{"compound": "Zn2SeS", "space_group": "P-4m2, no. 115", "system": "(2,2) superlattice", "method": "GGA-PBEsol", "harmonic mean of the directional hole effective masses [mₑ]": 0.298}
{"compound": "AlBN2", "space_group": "P3m1, no. 156", "method": "rMS-RPBEl", "harmonic mean of the directional hole effective masses [mₑ]": 0.774}
{"compound": "CS14", "space_group": "R-3m", "method": "r²SCAN", "harmonic mean of the directional hole effective masses [mₑ]": 2.951}
{"compound": "Cs2SrI3Cl", "space_group": "Immm, no. 71", "method": "r²SCAN", "remark": "doubtful", "harmonic mean of the directional hole effective masses [mₑ]": 1.896}
{"compound": "Fr2Na3Cl5", "space_group": "C2/m, no. 12", "method": "HLE17", "remark": "doubtful", "harmonic mean of the directional hole effective masses [mₑ]": 4.770}
{"compound": "C7H8S", "space_group": "P21", "system": "+3.6% biaxial strain in the (010) plane", "method": "r2SCAN+D4", "harmonic mean of the directional hole effective masses [mₑ]": 5.212}
{"compound": "Ca2Ta2O7", "space_group": "Fd-3m", "system": "+0.5% uniaxial strain along [110]", "method": "GGA-PBEsol", "harmonic mean of the directional hole effective masses [mₑ]": 1.567, "strain-induced change in total energy [meV atom⁻¹]": 0.224, "tension-positive uniaxial stress [GPa]": 1.273}
{"compound": "BaPbHgO2Br2", "space_group": "Cm, no. 8", "method": "HSE", "remark": "doubtful", "harmonic mean of the directional hole effective masses [mₑ]": 1.650}
{"compound": "CsAuCaTe2", "space_group": "Cmme, no. 67", "method": "GGA-PBEsol", "harmonic mean of the directional hole effective masses [mₑ]": 0.859}
{"compound": "KRbNa2Cd2Te4", "space_group": "C222, no. 21", "method": "r²SCAN", "remark": "doubtful", "harmonic mean of the directional hole effective masses [mₑ]": 0.638}
{"compound": "alpha-arsenic tritelluride", "method": "rev-vdW-DF2", "harmonic mean of the directional hole effective masses [mₑ]": 0.132, "measured": "hole mass = 0.5 m_e"}
{"compound": "C18H14N2S4", "space_group": "P21/c, no. 14", "system": "+1% biaxial strain parallel to (100), zero out-of-plane strain", "method": "r2SCAN+D3(BJ)", "remark": "doubtful", "harmonic mean of the directional hole effective masses [mₑ]": 5.388}
{"compound": "SrMg2As2O8", "space_group": "R-3, no. 148", "method": "TASK", "remark": "doubtful", "harmonic mean of the directional hole effective masses [mₑ]": 3.454}
{"compound": "RaBi2O6", "space_group": "P-31m, no. 162", "system": "cell parameters taken from RaSb2O6", "method": "r²SCAN", "harmonic mean of the directional hole effective masses [mₑ]": 2.040}
{"compound": "YTaN2O", "space_group": "Pmc21, no. 26", "method": "r²SCAN", "harmonic mean of the directional hole effective masses [mₑ]": 0.717}
{"compound": "NaAgCd2In2S6", "space_group": "Pm, no. 6", "system": "(1,1) superlattice", "method": "r²SCAN", "harmonic mean of the directional hole effective masses [mₑ]": 0.586}
{"compound": "LiLuS2", "space_group": "I41/amd, no. 141", "method": "GGA-PBEsol", "harmonic mean of the directional hole effective masses [mₑ]": 0.504, "isotropic shear modulus μ (Hill approximation) [GPa]": 43.93, "isotropic Young's modulus in the Voigt–Reuss–Hill (VRH) scheme [GPa]": 106.8, "C11 [GPa]": 176.7, "C12 [GPa]": 30.77, "C13 [GPa]": 24.82}
{"compound": "Sr3AsClBr2", "space_group": "P4/mmm, no. 123", "method": "MS-B86bl", "harmonic mean of the directional hole effective masses [mₑ]": 0.459}
{"compound": "Cs2CaClI3", "space_group": "Immm", "method": "r²SCAN", "remark": "doubtful", "harmonic mean of the directional hole effective masses [mₑ]": 1.599}
{"compound": "sodium bismuth sulfide", "space_group": "R-3m, no. 166", "system": "cell parameters taken from AgBiS2", "method": "GGA-PBEsol", "remark": "doubtful", "harmonic mean of the directional hole effective masses [mₑ]": 1.607}
{"compound": "IrTe6Br3", "space_group": "R-3c", "system": "+1.5% uniaxial strain along [0001]", "method": "r2SCAN+rVV10", "harmonic mean of the directional hole effective masses [mₑ]": 0.633, "strain-induced change in total energy [meV atom⁻¹]": 1.239, "tension-positive uniaxial stress [GPa]": 0.878}
{"compound": "NaLaLiInCl6", "space_group": "R3, no. 146", "method": "r²SCAN", "harmonic mean of the directional hole effective masses [mₑ]": 3.575, "highest zone-center phonon frequency of the computed cell [cm⁻¹]": 253.9}
{"compound": "C4H6N4O3S2", "space_group": "P-1, no. 2", "method": "HSE06+D3(BJ)", "remark": "doubtful", "harmonic mean of the directional hole effective masses [mₑ]": 6.921}
{"compound": "ZrSiC2", "space_group": "P63mc, no. 186", "method": "GGA-PBEsol", "harmonic mean of the directional hole effective masses [mₑ]": 0.743}
{"compound": "NaHgSbSe4", "space_group": "I-4", "method": "GGA-PBEsol", "harmonic mean of the directional hole effective masses [mₑ]": 1.277, "C11 [GPa]": 17.04, "C12 [GPa]": 9.12, "C13 [GPa]": 11.03, "C33 [GPa]": 15.01}
{"compound": "WMoO6", "space_group": "R3m, no. 160", "method": "GGA-PBEsol", "remark": "doubtful", "harmonic mean of the directional hole effective masses [mₑ]": 1.728}
{"compound": "Mg2HgP2", "space_group": "P3m1", "method": "WC", "remark": "doubtful: the gap is so narrow that the bands may be inverted", "harmonic mean of the directional hole effective masses [mₑ]": 0.333}
{"compound": "Zn8S3SeTe4", "space_group": "P3m1, no. 156", "method": "EV93", "harmonic mean of the directional hole effective masses [mₑ]": 0.321}
{"compound": "Ag2PbCdCl6", "space_group": "R3, no. 146", "method": "SOGGA", "remark": "doubtful", "harmonic mean of the directional hole effective masses [mₑ]": 1.598}
{"compound": "Rb2SrF2I2", "space_group": "I4/mmm, no. 139", "system": "cell parameters taken from Rb2CaF2I2", "method": "r²SCAN", "harmonic mean of the directional hole effective masses [mₑ]": 1.031, "isotropic shear modulus μ (Hill approximation) [GPa]": 16.78, "isotropic Young's modulus in the Voigt–Reuss–Hill (VRH) scheme [GPa]": 42.42, "C11 [GPa]": 75.98, "C12 [GPa]": 30.47}
{"compound": "Ge3Si11", "space_group": "R3m, no. 160", "method": "GFN1-xTB (tight binding)", "harmonic mean of the directional hole effective masses [mₑ]": 0.270}
{"compound": "Sr2HfPtO6", "space_group": "C2/m, no. 12", "system": "external pressure of 10 GPa", "method": "HSE", "remark": "doubtful", "harmonic mean of the directional hole effective masses [mₑ]": 2.433}